Simulation summary

At the rMS-RPBEl level, HfRh2P2 (#164) shows a cell volume of 77.27 Å³ and a number of atoms in the cell of 5.

According to DFT (r2SCAN), LaS (#194) has a cell volume (Z = 2) of 105.0 Å³ and a volume per atom of 26.26 Å³.

At the DFT (PBE) level, Ca2Zn3O5 (#71) shows a cell volume (20 atoms) of 247.4 Å³ and a volume per atom of 12.37 Å³.

At the DFT (r2SCAN) level, Ag3Sn5 (#8) shows a cell volume (16 atoms) of 385.1 Å³.

At the hybrid DFT (HSE06) level, AlGaS2Te (Imm2) shows a cell volume (20 atoms) of 519.0 Å³.

At the r2SCAN+rVV10 level, Tl2BiCu3Se4 (P21/m) shows a cell volume (Z = 2) of 467.8 Å³.

At the mBEEF level, ZrNbGa (#139) shows a cell volume of 224.0 Å³, a number of formula units Z of 4 and a volume per atom of 18.67 Å³.

At the r2SCAN+D3(BJ) level, Hf3ZrSe12 (#8) shows a cell volume of 757.4 Å³ and a number of formula units Z of 2.

At the DFT (r2SCAN) level, H2SnMoO6 (#148) shows a cell volume (hexagonal axes) of 264.6 Å³ and a number of formula units Z of 3.

According to DFT (r2SCAN), MgNi3Ga2 (P6/mmm) has a cell volume of 85.86 Å³ and a number of formula units Z of 1.

At the DFT-LDA level, CdMgSSe (P3m1) shows a cell volume of 197.2 Å³, a number of formula units Z of 2 and a volume per atom of 24.65 Å³.

According to DFT (PBEsol), HfSnGe2O8 (I-4) has a cell volume of 247.3 Å³ and a number of formula units Z of 2.